Calculations on LiNbO3-type SnZnO$_{3}$ (No. 161) with a thermal average over PBEsol's bands (fitted to HSE06's) yield a HSE06 conductivity effective mass of electrons of 0.246 mₑ.
With a thermal average over PBEsol's bands (fitted to HSE06's, with spin-orbit coupling), we obtain for SnAl$_{2}$ZnAs$_{4}$ (No. 82) (carriers: electrons) a HSE06 conductivity effective mass of electrons of 0.182 mₑ.
Calculations on ordered Mg$_{0.25}$Zn$_{0.75}$Te (No. 121) with a thermal average over PBEsol's bands (fitted to HSE06's, with spin-orbit coupling) yield a HSE06 conductivity effective mass of electrons of 0.147 mₑ.
Calculations on AlGaCdS$_{4}$ (No. 82) with a thermal average over PBEsol's bands (fitted to HSE06's) yield a HSE06 conductivity effective mass of electrons of 0.262 mₑ.